Simulation summary

Task: estimate the PET-OMat-S (machine-learned potential) result for Sc₆GeTe₄S [C2/m, monoclinic].
Answer: transverse speed of sound in a polycrystal 2.453 km/s and elastic Debye temperature 283.2 K

Task: estimate the PBEsol result for intermetallic Y₂VAu₃ [R3̄m, rhombohedral].
Answer: transverse speed of sound in a polycrystal 1.797 km/s and elastic Debye temperature 221.8 K

Q: What does PBEsol give for L12 UPb₃?
A: The transverse speed of sound in a polycrystal is 1.381 km/s and the elastic Debye temperature is 154.5 K.

Task: estimate the SevenNet-0 (machine-learned potential) result for Cu3AgBi2O8 [P-1].
Answer: transverse speed of sound in a polycrystal 2.122 km/s and elastic Debye temperature 307.8 K

Task: estimate the r2SCAN result for Co4W2Si3Ge [Amm2].
Answer: transverse speed of sound in a polycrystal 2.822 km/s and elastic Debye temperature 407.6 K

Task: estimate the PBEsol result for In₃Al₃P₅Bi [Cm, monoclinic].
Answer: transverse speed of sound in a polycrystal 2.695 km/s and elastic Debye temperature 308.4 K

Task: estimate the SevenNet-l3i5 (machine-learned potential) result for Zr4Fe4AlGa [C2/m].
Answer: transverse speed of sound in a polycrystal 1.993 km/s and elastic Debye temperature 265.5 K

Task: estimate the EAM (force field) result for intermetallic Fe₅PtPdNi [Imma, orthorhombic].
Answer: transverse speed of sound in a polycrystal 2.000 km/s and elastic Debye temperature 291.6 K

Task: estimate the PBEsol result for YAgSSe [P2₁, monoclinic].
Answer: transverse speed of sound in a polycrystal 2.304 km/s and elastic Debye temperature 272.4 K

Q: What does PBEsol give for K2ZnZrS4 [P2/m]?
A: The transverse speed of sound in a polycrystal is 2.444 km/s and the elastic Debye temperature is 290.1 K.

Task: estimate the PBEsol result for SbRuF₆ [R3̄, rhombohedral].
Answer: transverse speed of sound in a polycrystal 1.873 km/s and elastic Debye temperature 247.1 K

Task: estimate the PBEsol result for Y2TiInN [P4/mmm].
Answer: transverse speed of sound in a polycrystal 3.341 km/s and elastic Debye temperature 411.4 K

Task: estimate the PET-OMAD-S (machine-learned potential) result for AgAlSiTe₃Se [P1, triclinic].
Answer: transverse speed of sound in a polycrystal 1.888 km/s and elastic Debye temperature 205.2 K

Q: What does PET-OMat-S (machine-learned potential) give for TaNb3W2Zn2 [I4mm]?
A: The transverse speed of sound in a polycrystal is 2.491 km/s and the elastic Debye temperature is 324.1 K.

Task: estimate the PET-OMat-S (machine-learned potential) result for Mn2FePtNiPd7 [Cm].
Answer: transverse speed of sound in a polycrystal 2.385 km/s and elastic Debye temperature 325.4 K

Q: What does PET-OMat-S (machine-learned potential) give for Y₆Ni₂Li₃CuAl₆ [P6̄, hexagonal]?
A: The transverse speed of sound in a polycrystal is 2.663 km/s and the elastic Debye temperature is 326.6 K.

Q: What does MACE-MPA-0 (machine-learned potential) give for intermetallic MgZrIrCo [P4̄3m, cubic]?
A: The transverse speed of sound in a polycrystal is 2.432 km/s and the elastic Debye temperature is 319.9 K.

Task: estimate the PET-OMAD-S (machine-learned potential) result for NaLi₂Ca₆N₃Se₃ [C2/m, monoclinic].
Answer: transverse speed of sound in a polycrystal 3.817 km/s and elastic Debye temperature 472.4 K

Q: What does PBEsol give for MgHgZnSe3 [Cm]?
A: The transverse speed of sound in a polycrystal is 1.769 km/s and the elastic Debye temperature is 200.8 K.

Q: What does PBEsol give for iron silver oxide (FeAgO₄) [I4̄, tetragonal]?
A: The transverse speed of sound in a polycrystal is 1.749 km/s and the elastic Debye temperature is 237.1 K.

Task: estimate the PET-OMat-S (machine-learned potential) result for Mg₃CdHg₂Se₂Te₄ [P1, triclinic].
Answer: transverse speed of sound in a polycrystal 1.609 km/s and elastic Debye temperature 167.6 K

Task: estimate the PET-OMat-S (machine-learned potential) result for Mg₂Ag₂Ga₂Se₃S₃ [P1, triclinic].
Answer: transverse speed of sound in a polycrystal 2.042 km/s and elastic Debye temperature 235.8 K

Task: estimate the PBEsol result for intermetallic IrPtAl₂ [Cmme, orthorhombic].
Answer: transverse speed of sound in a polycrystal 2.554 km/s and elastic Debye temperature 352.2 K

Task: estimate the SevenNet-0 (machine-learned potential) result for AcAg₂BSeS₃ [P1, triclinic].
Answer: transverse speed of sound in a polycrystal 1.740 km/s and elastic Debye temperature 211.0 K

Task: estimate the PBEsol result for intermetallic FeNi₅ [P6̄2m, hexagonal].
Answer: transverse speed of sound in a polycrystal 3.221 km/s and elastic Debye temperature 489.8 K

Q: What does r2SCAN give for intermetallic TaNbAu₄ [Cmmm, orthorhombic]?
A: The transverse speed of sound in a polycrystal is 2.008 km/s and the elastic Debye temperature is 260.5 K.

Q: What does SevenNet-l3i5 (machine-learned potential) give for intermetallic Ti₈ZnPt₃ [C2/m, monoclinic]?
A: The transverse speed of sound in a polycrystal is 2.033 km/s and the elastic Debye temperature is 271.4 K.

Q: What does PET-OMat-S (machine-learned potential) give for HfZr₂Ru₃Co₃Al₃ [Imm2, orthorhombic]?
A: The transverse speed of sound in a polycrystal is 3.203 km/s and the elastic Debye temperature is 434.5 K.

Task: estimate the MACE-MPA-0 (machine-learned potential) result for Y2LuNi3In3 [Amm2].
Answer: transverse speed of sound in a polycrystal 2.172 km/s and elastic Debye temperature 265.4 K

Q: What does r2SCAN give for TiCr2Pt9 [P4/mmm]?
A: The transverse speed of sound in a polycrystal is 2.396 km/s and the elastic Debye temperature is 324.5 K.